Calculations on PbO (space group Pbcm) with GGA-PBE yield a volume of the conventional unit cell of 179.3 Å³, a number of atoms in the cell of 8 and a volume per atom of 22.41 Å³.

Calculations on Ge1 Pb3 Se3 Te1 (space group Cm) with r²SCAN yield a volume of the conventional unit cell (16 atoms) of 485.7 Å³.

Calculations on Hf2 S5 Se1 Ti1 (space group Cm) with PET-OMat-S+D3(BJ) (machine-learned potential) yield a volume of the conventional unit cell (18 atoms) of 377.0 Å³.

Calculations on Ba3InGaSi2 (space group Imm2) with r²SCAN yield a volume of the conventional unit cell of 452.6 Å³ and a number of formula units Z of 2.

Calculations on silicon carbide (SiC) (space group P-6m2) with vdW-DF3-opt1 yield a volume of the conventional unit cell (Z = 2) of 54.58 Å³.

With r²SCAN, we obtain for Li3Tl3PdO8 (space group R-3m) a volume of the conventional unit cell (hexagonal axes, Z = 3) of 547.2 Å³ and a volume per atom of 12.16 Å³.

Calculations on Ge2 Pd5 Si3 (space group C2/m) with GGA-PBEsol yield a volume of the conventional unit cell of 308.6 Å³ and a number of formula units Z of 2.

Calculations on C2 Cr2 Nb1 Ti1 (space group P4mm) with GGA-PBEsol yield a volume of the conventional unit cell (6 atoms) of 65.93 Å³ and a volume per atom of 10.99 Å³.